HSE06 run on Ba4SbTe2Br (space group I4/mmm) finished: cell volume = 689.0 Å³, number of formula units Z = 2
PET-OMat-S (machine-learned potential) run on VO2 (space group Fm-3m) finished: cell volume (12 atoms) = 111.0 Å³
r2SCAN run on HfAu2 intermetallic (space group I4/mmm) finished: cell volume (6 atoms) = 109.6 Å³
PBE run on Sc5B4N3 (space group P-3m1) finished: cell volume = 129.1 Å³, number of formula units Z = 1
r2SCAN run on lutetium tantalum boride (LuTa2B6) (space group R-3m) finished: cell volume (hexagonal axes, Z = 3) = 257.9 Å³, volume per atom = 9.550 Å³
PET-OMat-S (machine-learned potential) run on NbSi2C3 (space group P3m1) finished: cell volume (Z = 2) = 141.7 Å³
r2SCAN+rVV10 run on hafnium ruthenium telluride (HfRu2Te6) (space group Pnnm) finished: cell volume = 469.4 Å³, number of atoms in the cell = 18
r2SCAN run on titanium aluminum silicide (TiAl2Si) (space group I4/mmm) finished: cell volume = 119.0 Å³, number of atoms in the cell = 8, volume per atom = 14.87 Å³
r2SCAN run on Ta2SiGe (space group Pmmm) finished: cell volume = 64.73 Å³, number of formula units Z = 1
r2SCAN run on molybdenum gallium germanide (MoGaGe) (space group Fdd2) finished: cell volume = 361.2 Å³, number of atoms in the cell = 24, volume per atom = 15.05 Å³
r2SCAN+rVV10 run on BiMoSbSe5 (space group P1) finished: cell volume = 2178 Å³, number of atoms in the cell = 80
r2SCAN run on Ni2SiAs (space group P21/m) finished: cell volume (Z = 2) = 105.1 Å³